First-principles data

formula; space group; system; theory; frequency at 50% cumulative lattice thermal conductivity [cm⁻¹]; frequency at 90% cumulative lattice thermal conductivity [cm⁻¹]
BeSiAsP; Cc; temperature: 600 K; r2SCAN; 80; 150
Ca₃Se₂S; Immm; temperature: 600 K; r2SCAN+rVV10; 70; 136